DFT results

PBEsol gives cubic MnAl₃ in Pm-3m a volume of the conventional unit cell (Z = 1) of 55.54 Å³ and a volume per atom of 13.88 Å³.

r2SCAN+U gives rhombohedral CaCoF₆ in R-3 a conventional cell volume (hexagonal axes, Z = 3) of 314.4 Å³.

PBEsol gives Co3AuIn5Sn3 in Cm a unit cell volume of 480.5 Å³ and a number of atoms in the cell of 24.

PET-MAD-S 1.6 (machine-learned potential) predicts that CaC₂-I in I4/mmm has a volume of the unit cell (6 atoms) of 97.34 Å³ and a volume per atom of 16.22 Å³.

PBEsol gives tetragonal VPd₆In in P4/mmm a unit-cell volume of 118.5 Å³ and a number of atoms in the cell of 8.

r2SCAN gives triclinic Ta₄Si in P-1 a conventional cell volume (Z = 16) of 1374 Å³.

SevenNet-l3i5 (machine-learned potential) gives monoclinic BaNCTeCl in P2₁/m a unit cell volume of 284.1 Å³ and a number of atoms in the cell of 10.

r2SCAN predicts that monoclinic Bi₂Pd in C2/m has a unit cell volume of 150.9 Å³ and a number of formula units Z of 2.

r2SCAN gives triclinic AlHF₂ in P1 a unit-cell volume (Z = 4) of 163.5 Å³ and a volume per atom of 10.22 Å³.

SevenNet-l3i5 (machine-learned potential) predicts that Ba2CaGaO in P4/mmm has a conventional cell volume of 150.5 Å³ and a number of atoms in the cell of 5.

PET-OMat-S (machine-learned potential) predicts that wurtzite SiGe in P63mc has a volume of the unit cell (4 atoms) of 87.78 Å³.

r2SCAN+D3(BJ) predicts that tetragonal TiMoN in I4₁md has a conventional cell volume (Z = 4) of 141.4 Å³ and a volume per atom of 11.79 Å³.

HSE06 predicts that CdCu2O3 in Pmmn has a cell volume V (12 atoms) of 143.6 Å³ and a volume per atom of 11.97 Å³.

r2SCAN gives spinel Mg₂GeO₄ a unit cell volume (56 atoms) of 560.6 Å³.

PET-OMat-S (machine-learned potential) predicts that tetragonal IrCo₂NiPt₄ in P4/mmm has a volume of the conventional unit cell of 112.4 Å³ and a number of atoms in the cell of 8.

PBE predicts that monoclinic PbCdHgZn₃Se₆ in Cm has a cell volume (Z = 2) of 650.3 Å³.

r2SCAN predicts that hexagonal Ti₅As₄ in P6₃/mcm has a cell volume (18 atoms) of 281.2 Å³.

r2SCAN gives tetragonal BaSrRh₂Sn₂ in P4mm a cell volume V of 166.3 Å³ and a number of formula units Z of 1.

MACE-MPA-0+D3(BJ) (machine-learned potential) predicts that Rb2SICl3Br2 in Fmm2 has a unit cell volume (36 atoms) of 1127 Å³.

r2SCAN+rVV10 predicts that orthorhombic BaAl₂Se₂S₂ in Cccm has a unit-cell volume (28 atoms) of 756.6 Å³.

r2SCAN+rVV10 predicts that C4H7Cl3O in P21/c has a unit cell volume of 739.8 Å³, a number of atoms in the cell of 60 and a volume per atom of 12.33 Å³.

r2SCAN gives Zr3Al3N in Fd-3m a volume of the conventional unit cell (112 atoms) of 1844 Å³.

HSE06 predicts that tetragonal ReRh₂Al₃ in P4/mmm has a unit-cell volume (Z = 1) of 80.35 Å³.

r2SCAN gives monoclinic Cs₂Cd₃S₄ in C2 a unit cell volume (54 atoms) of 1607 Å³.

r2SCAN+U gives monoclinic NiGe(OH)₆ in P2₁ a conventional cell volume of 450.8 Å³ and a number of formula units Z of 4.

r2SCAN+U gives KTlNiF6 in P-31c a volume of the unit cell of 302.4 Å³, a number of atoms in the cell of 18 and a volume per atom of 16.80 Å³.

PBEsol predicts that cubic Mg₃As₂ in Pn-3m has a unit-cell volume (10 atoms) of 234.0 Å³.

PET-OMAD-S (machine-learned potential) gives trigonal HfV₂SiC₄ in P3m1 a cell volume V (Z = 1) of 94.83 Å³ and a volume per atom of 11.85 Å³.

r2SCAN gives tetragonal LaRhAsO in P4/nmm a cell volume (Z = 2) of 146.2 Å³.

HISS predicts that Ni3Sb in I4/mmm (remark: doubtful: it relaxed to a cell whose proportions differ from the given one's by over 8%) has a volume of the conventional unit cell (Z = 2) of 98.17 Å³.

r2SCAN+rVV10 gives triclinic Tl₄Si₂Te₅Se in P-1 a cell volume (24 atoms) of 763.2 Å³.

HSE06 gives orthorhombic Ba₄SeSH₄ in Cmmm a conventional cell volume (20 atoms) of 470.9 Å³.